Simulation summary

At the G0W0 from r2SCAN level, tetragonal lead tetrafluoride (I41/amd, tetragonal) shows a theoretical E_g^QP (G₀W₀) of 3.91 eV.